Simulation summary

rutile tin dioxide (No. 136) (under uniaxial strain of +1% in the [001] direction) was studied in rigid-ion Morse (force field), where its lowest optical phonon at the zone centre (negative if imaginary) equals 171.5 cm⁻¹.
Within GGA-PBEsol, tetragonal Ga<sub>3</sub>NP<sub>2</sub> (No. 119) ((001) plane strained biaxially by +1.5%) is found to have a lowest optical phonon at the zone centre (negative if imaginary) of 90.60 cm⁻¹, a mean lattice thermal conductivity at 300 K of 25.66 W/(m K), a lattice thermal conductivity across the c axis at 300 K of 27.98 W/(m K) and a mean lattice thermal conductivity at 300 K with a single isotope of each element of 26.36 W/(m K).
tetragonal ordered Hf<sub>0.5</sub>Ti<sub>0.25</sub>Zr<sub>0.25</sub>N (No. 119) was studied in PET-MAD-S 1.6 (machine-learned potential), where its lowest optical phonon at the zone centre (negative if imaginary) equals 126.8 cm⁻¹.
Within GGA-PBEsol, tetragonal LaPd<sub>2</sub>Ga<sub>2</sub> (No. 139) is found to have a lowest optical phonon at the zone centre (negative if imaginary) of 71.75 cm⁻¹.
CoPtIrAl3 (P4mm) was studied in PET-OMat-S (machine-learned potential), where its lowest optical phonon at the zone centre (negative if imaginary) equals 66.94 cm⁻¹.
Within GGA-PBEsol, CaPd2Si2 (I4/mmm) is found to have a lowest optical phonon at the zone centre (negative if imaginary) of 118.5 cm⁻¹.
VTaN2 (Imm2) was studied in PET-OMat-S (machine-learned potential), where its lowest optical phonon at the zone centre (negative if imaginary) equals 273.8 cm⁻¹.
Within r²SCAN, WC-type tantalum nitride is found to have a lowest optical phonon at the zone centre (negative if imaginary) of 530.0 cm⁻¹.
orthorhombic IrCu<sub>3</sub> (No. 25) was studied in MACE-MPA-0 (machine-learned potential), where its lowest optical phonon at the zone centre (negative if imaginary) equals 87.42 cm⁻¹.
Within GGA-PBEsol, cubic CoCuAl<sub>2</sub> (No. 225) is found to have a lowest optical phonon at the zone centre (negative if imaginary) of 158.5 cm⁻¹, an electron-phonon coupling constant λ of 0.344 and an electrons' mean free path at 300 K of 10.56 nm.
rhombohedral WGeC<sub>2</sub> (No. 160) was studied in MACE-MPA-0 (machine-learned potential), where its lowest optical phonon at the zone centre (negative if imaginary) equals 110.2 cm⁻¹.
Within GGA-PBEsol, rock-salt calcium sulfide ((111) plane strained biaxially by +0.8%) is found to have a lowest optical phonon at the zone centre (negative if imaginary) of 225.2 cm⁻¹, a mean lattice thermal conductivity at 300 K of 25.44 W/(m K), a lattice thermal conductivity across the c axis at 300 K of 25.42 W/(m K), a lattice thermal conductivity along the c axis at 300 K of 25.50 W/(m K) and a mean lattice thermal conductivity at 300 K with a single isotope of each element of 27.29 W/(m K).
Within DFT-LDA, cubic NbRuSb (No. 216) (in the NbFeSb lattice) is found to have a lowest optical phonon at the zone centre (negative if imaginary) of 242.7 cm⁻¹.
Within DFT-LDA, GaBP2 (P-4m2) is found to have a lowest optical phonon at the zone centre (negative if imaginary) of 159.6 cm⁻¹.
TiSiC2 (R3m) was studied in PET-MAD-S 1.6+D3(BJ) (machine-learned potential), where its lowest optical phonon at the zone centre (negative if imaginary) equals 197.6 cm⁻¹, its mean lattice thermal conductivity at 300 K equals 156.3 W/(m K), its lattice thermal conductivity across the c axis at 300 K equals 175.3 W/(m K), its lattice thermal conductivity along the c axis at 300 K equals 118.4 W/(m K) and its mean lattice thermal conductivity at 300 K with a single isotope of each element equals 179.1 W/(m K).
Within GGA-PBEsol, tetragonal In<sub>2</sub>GaP<sub>3</sub> (No. 119) is found to have a lowest optical phonon at the zone centre (negative if imaginary) of 61.59 cm⁻¹, a mean lattice thermal conductivity at 300 K of 37.06 W/(m K), a lattice thermal conductivity across the c axis at 300 K of 41.55 W/(m K) and a mean lattice thermal conductivity at 300 K with a single isotope of each element of 37.92 W/(m K).
Within GGA-PBEsol, tetragonal PdPtGe (No. 119) is found to have a lowest optical phonon at the zone centre (negative if imaginary) of 125.3 cm⁻¹, a resistivity from phonons at 300 K (in the basal plane) of 7.697 μΩ cm, a resistivity from phonons at 300 K (along c) of 4.263 μΩ cm, an electron-phonon coupling constant λ of 0.249 and an electrons' mean free path at 300 K of 22.65 nm.
Within PET-OMat-S (machine-learned potential), tetragonal GaAl<sub>2</sub>AsN<sub>4</sub> (No. 121) is found to have a lowest optical phonon at the zone centre (negative if imaginary) of 133.1 cm⁻¹.
Within GGA-PBEsol, half-Heusler TiPtGe (No. 216) is found to have a lowest optical phonon at the zone centre (negative if imaginary) of 198.2 cm⁻¹, a mean lattice thermal conductivity at 300 K of 27.39 W/(m K) and a mean lattice thermal conductivity at 300 K with a single isotope of each element of 28.22 W/(m K).
cubic NaZnP (No. 216) was studied in GGA-PBEsol, where its lowest optical phonon at the zone centre (negative if imaginary) equals 173.8 cm⁻¹.
NaTlSe2 (R-3m) was studied in GGA-PBEsol, where its lowest optical phonon at the zone centre (negative if imaginary) equals 53.05 cm⁻¹.
monoclinic AuInMn<sub>3</sub>O<sub>8</sub> (No. 8) was studied in SevenNet-0 (machine-learned potential), where its lowest optical phonon at the zone centre (negative if imaginary) equals -44.09 cm⁻¹.
Within PET-OMAD-S (machine-learned potential), CdHgSe2 (R3m) is found to have a lowest optical phonon at the zone centre (negative if imaginary) of 25.47 cm⁻¹.
In3SbP2 (I-4m2) (-1% biaxial strain in the (110) plane) was studied in GGA-PBE, where its lowest optical phonon at the zone centre (negative if imaginary) equals 40.65 cm⁻¹.
Within SevenNet-0 (machine-learned potential), rhombohedral antimony is found to have a lowest optical phonon at the zone centre (negative if imaginary) of 97.23 cm⁻¹.
LiGaAsCl (I212121) (at 1.5 GPa) was studied in GGA-PBE, where its lowest optical phonon at the zone centre (negative if imaginary) equals 70.48 cm⁻¹.
Ca2BiNbO6 (P4/mmm) was studied in SevenNet-l3i5 (machine-learned potential), where its lowest optical phonon at the zone centre (negative if imaginary) equals -248.0 cm⁻¹.
Within GGA-PBEsol, wurtzite silver bromide is found to have a lowest optical phonon at the zone centre (negative if imaginary) of 20.11 cm⁻¹.
Within EAM (force field), tetragonal NiAgCu<sub>2</sub> (No. 139) is found to have a lowest optical phonon at the zone centre (negative if imaginary) of 139.7 cm⁻¹.
Within PW91, orthorhombic MoAg (No. 51) is found to have a lowest optical phonon at the zone centre (negative if imaginary) of -121.7 cm⁻¹.
α-titanium (No. 194) was studied in GGA-PBE, where its lowest optical phonon at the zone centre (negative if imaginary) equals 129.9 cm⁻¹.
WC-type niobium nitride was studied in PET-OMAD-S (machine-learned potential), where its lowest optical phonon at the zone centre (negative if imaginary) equals 502.9 cm⁻¹.